compound & symmetry & case & functional & remark & result \\
\hline
YAgTe2 & P-42_1m, No. 113 & (1 0 1) slab, Te-terminated, with AgTe beneath, from the bulk band edges & r²SCAN+rVV10 & - & surface ionization energy 5.25 eV \\
Sr2RuRhSi2 & P-4m2, No. 115 & (0 0 1) slab, Sr-terminated, with Si beneath & r²SCAN & - & cleavage energy 34.3 meV/Å²; tensile surface stress averaged over directions 0.3 N/m \\
Sr2MgWO6 & I4/m, No. 87 & Mn_Mg & r²SCAN with HSE06 band edges & further charges may be stable & zero phonon line (hole capture at charge +1) 2.70 eV; relaxation energy (hole capture at charge +1) 1.34 eV; mean phonon energy (hole capture at charge +1) 76 meV; lower bound on the Huang Rhys factor (hole capture at charge +1) 17.5; classical barrier to nonradiative capture (hole capture at charge +1) 0.35 eV; emission peak if radiative (hole capture at charge +1) 1.36 eV \\
Sr2(NO3)(OH)3 & P-62m, No. 189 & Li_Sr & DD-RSH-CAM & further charges may be stable & transition level above valence band (0/-1) 3.01 eV; transition level below conduction band (0/-1) 4.52 eV \\
Mg2ZnF6 & Pnnm, No. 58 & positive charge carriers (holes) & r²SCAN with spin–orbit coupling & The holes are so heavy that they may hop rather than move in bands, which the calculation assumes & Seebeck coefficient at 900 K (doping 1e+18 per cm³) 850 μV/K; Seebeck coefficient at 900 K (doping 1e+19 per cm³) 651 μV/K; Seebeck coefficient at 900 K (doping 1e+20 per cm³) 452 μV/K; Seebeck coefficient at 900 K (doping 1e+21 per cm³) 251 μV/K \\
Cs2Zn3S4 & Ibam, No. 72 & electron transport & r²SCAN with spin–orbit coupling & - & highest power factor over relaxation time (300 K) 5.9 ×10¹⁰ W/(m K² s); highest power factor over relaxation time (600 K) 19 ×10¹⁰ W/(m K² s); highest power factor over relaxation time (900 K) 35 ×10¹⁰ W/(m K² s) \\
W6Mo5Mn & P-1, No. 2 & - & r²SCAN & - & magnetic moment 0.00 μB/atom \\
P6/mmm LaGa2(0001) on F-43m AlP(110) & - & - & r²SCAN+rVV10 with HSE06 band edges & this method failed a lab check: a barrier's change between two metals on one substrate & electron barrier 1.12 eV; hole barrier 1.14 eV \\
NpOCl4 & I4/m & - & r²SCAN+rVV10 & - & electron density of states mass 12 m_e; effective density of conduction states at 300 K 1.1e+21 per cm³; distance to the next conduction band of its spin 0.00 eV; hole mass 4.2 m_e; hole density of states mass 6.7 m_e; effective density of valence states at 300 K 4.3e+20 per cm³ \\
ScZrCo2 & P4/mmm, No. 123 & - & r²SCAN & - & elastic constant (C11) 213 GPa; elastic constant (C12) 80.0 GPa; elastic constant (C13) 69.9 GPa; elastic constant (C33) 226 GPa; elastic constant (C44) 67.7 GPa; elastic constant (C66) 79.3 GPa \\
Ba3Y2OsO9 & P-3m1, No. 164 & - & r²SCAN & - & mean Bader charge (Ba) 1.58 e; mean Bader charge (Y) 2.18 e; mean Bader charge (Os) 2.57 e; mean Bader charge (O) -1.30 e \\
TiPtPb & F-43m, No. 216 & in the unit cell of HfPtPb & HSE06 & - & theoretical band gap 1.05 eV \\
RhAl3 & P4_2/mnm, No. 136 & neutral V_Rh, 32 atoms/cell & r²SCAN & - & mean outward shift of the defect site's first shell of neighbours -0.129 Å; largest shift of a host atom 0.225 Å \\
H4B2O4 & P2_1/c, No. 14 & - & r²SCAN+rVV10 & - & distance to the next valence band 0.00 eV \\
YZrF6 & Fm-3m & +1.5% uniaxial strain along [110], other dimensions held & PET-OMAD-S (machine-learned potential) & - & lowest optical phonon at the zone centre (negative if imaginary) 50.15 cm⁻¹ \\
MgZr6Bi & Amm2 & - & r²SCAN & - & states at Fermi level with spin-orbit coupling 0.92 per eV per atom \\